| Compound | Symmetry | Case | Theory | Result | measured |
|---|---|---|---|---|---|
| monoclinic intermetallic V₂Pd₈Pt | #12 | - | r²SCAN | energy above hull (E_hull) 54 meV per atom; E_coh 4.56 eV/atom; N(EF) 0.77 per eV per atom; bare electronic specific heat coefficient γ 20.0 mJ/(mol K²); mass density 11.81 g/cm3; heat of formation with spin-orbit effects included -0.215 eV/atom | - |
| orthorhombic intermetallic Mg₂Cu₅Ga₄ | #69 | - | r²SCAN | energy above hull (E_hull) 103 meV per atom; E_coh 3.21 eV/atom; N(EF) 0.27 per eV per atom; bare electronic specific heat coefficient γ 6.9 mJ/(mol K²); mass density 6.16 g/cm3 | - |
| body-centered cubic V | - | - | PBEsol+DMFT | Sommerfeld parameter γ 5.601 mJ/(mol K²) | Sommerfeld coefficient = 9.26 mJ/(mol K²) (low-temperature calorimetry) |
| monoclinic potassium nitride KN₂ | #12 | - | r²SCAN | energy above hull (E_hull) 0.0 meV per atom; E_coh 3.69 eV/atom; N(EF) 0.40 per eV per atom; bare electronic specific heat coefficient γ 2.82 mJ/(mol K²); mass density 2.01 g/cm3 | - |
| tetragonal intermetallic BaPdAuAl₂ | #129 | - | r²SCAN | energy above hull (E_hull) 102 meV per atom; E_coh 4.04 eV/atom; N(EF) 0.45 per eV per atom; bare electronic specific heat coefficient γ 5.25 mJ/(mol K²); mass density 7.45 g/cm3; heat of formation with spin-orbit effects included -0.705 eV/atom | - |
| K3AgMn2Br9 | P-3m1 | - | r2SCAN+U+rVV10 | energy above hull (E_hull) 48 meV per atom; N(EF) 0.13 per eV per atom; bare electronic specific heat coefficient γ 4.5 mJ/(mol K²); mass density 3.93 g/cm3 | - |
| tetragonal barium niobium oxide Ba₂Nb₅O₉ | #123 | biaxially strained by +3% in the (001) plane | PBEsol+DMFT | Sommerfeld parameter γ 11.76 mJ/(mol K²) | - |
| orthorhombic intermetallic TiMo | #65 | - | r²SCAN | lowest optical phonon frequency at Γ (imaginary shown as negative) 168.7 cm^-1; directionally averaged linear coefficient of thermal expansion (CTE) at 300 K 7.828 ppm/°C; heat-capacity-weighted average of the mode Grüneisen parameters at 300 K 1.720; isobaric heat capacity at 300 K 48.62 J/(mol K); entropy S at T = 298.15 K 61.50 J/(mol K) | - |
| tetragonal intermetallic V₅Ru₂Ir | #139 | - | r²SCAN | energy above hull (E_hull) 47 meV per atom; E_coh 5.78 eV/atom; N(EF) 0.89 per eV per atom; bare electronic specific heat coefficient γ 16.80 mJ/(mol K²); mass density 10.06 g/cm3; heat of formation with spin-orbit effects included -0.402 eV/atom | - |
| Na2BeGeO4 | P21/c | - | r²SCAN | lattice vibrational entropy at 50 K 6.4 J/(mol K); lattice vibrational entropy at 100 K 32.8 J/(mol K); lattice vibrational entropy at 200 K 92.0 J/(mol K); lattice vibrational entropy at 298 K 143.2 J/(mol K); lattice vibrational entropy at 600 K 258.4 J/(mol K); lattice vibrational entropy at 1000 K 353.6 J/(mol K) | - |
| rhombohedral magnesium manganese oxide Mg₃MnO₄ | #166 | - | harmonic phonons (r2SCAN+U, with PBEsol+U's Born charges) | harmonic lattice specific heat at T = 298 K at the r²SCAN+U level 153.6 J/(mol K) | - |
| monoclinic titanium carbide Ti₁₀C₉ | #15 | - | r²SCAN | energy above hull (E_hull) 1 meV per atom; E_coh 7.05 eV/atom; N(EF) 0.25 per eV per atom; bare electronic specific heat coefficient γ 11.0 mJ/(mol K²); mass density 4.80 g/cm3 | - |